Calculated properties

compound & space group & theory & result \\
\hline
Pt$_{3}$SnBi$_{5}$ & P2/m, #10 & r2SCAN+rVV10 & E$_{hull}$ 16 meV per atom; cohesion energy 4.14 eV atom⁻¹; total DOS at the Fermi energy 0.32 per eV per atom; bare electronic specific heat coefficient γ 6.75 mJ/(mol K²); calculated density 12.49 g/cm^3; formation energy E$_{f}$ calculated with spin–orbit coupling (SOC) -0.242 eV atom⁻¹ \\
La3ScAl8 & P3m1 & r²SCAN & E$_{hull}$ 52 meV per atom; cohesion energy 4.20 eV atom⁻¹; total DOS at the Fermi energy 0.64 per eV per atom; bare electronic specific heat coefficient γ 18.1 mJ/(mol K²); calculated density 4.37 g/cm^3 \\
Ca$_{19}$Ag$_{8}$N$_{7}$ & Fm$\bar{3}$m, #225 & r²SCAN & E$_{hull}$ 54 meV per atom; cohesion energy 3.44 eV atom⁻¹; total DOS at the Fermi energy 0.55 per eV per atom; bare electronic specific heat coefficient γ 43.9 mJ/(mol K²); calculated density 3.77 g/cm^3 \\
Hf$_{3}$Rh$_{2}$Zn$_{3}$ & P$\bar{6}$2m, #189 & r²SCAN & E$_{hull}$ 85 meV per atom; cohesion energy 4.84 eV atom⁻¹; total DOS at the Fermi energy 0.53 per eV per atom; bare electronic specific heat coefficient γ 10.00 mJ/(mol K²); calculated density 11.13 g/cm^3; formation energy E$_{f}$ calculated with spin–orbit coupling (SOC) -0.539 eV atom⁻¹ \\
Sr$_{5}$Cr$_{5}$O$_{14}$ & R$\bar{3}$m, #166 & r2SCAN+U & E$_{hull}$ 19 meV per atom; total DOS at the Fermi energy 0.39 per eV per atom; bare electronic specific heat coefficient γ 22.1 mJ/(mol K²); calculated density 5.07 g/cm^3 \\
La$_{7}$Ru$_{2}$Ga$_{2}$ & Imm2, #44 & r²SCAN & E$_{hull}$ 65 meV per atom; cohesion energy 4.55 eV atom⁻¹; total DOS at the Fermi energy 0.60 per eV per atom; bare electronic specific heat coefficient γ 15.5 mJ/(mol K²); calculated density 6.87 g/cm^3 \\
Y$_{2}$Ag$_{2}$Ga$_{3}$ & Cmcm, #63 & r²SCAN & E$_{hull}$ 43 meV per atom; cohesion energy 3.75 eV atom⁻¹; total DOS at the Fermi energy 0.62 per eV per atom; bare electronic specific heat coefficient γ 10.22 mJ/(mol K²); calculated density 6.98 g/cm^3 \\
Cu$_{3}$Ag & C2/m, #12 & r²SCAN & E$_{hull}$ 95 meV per atom; cohesion energy 3.54 eV atom⁻¹; total DOS at the Fermi energy 0.27 per eV per atom; bare electronic specific heat coefficient γ 2.52 mJ/(mol K²); calculated density 9.57 g/cm^3 \\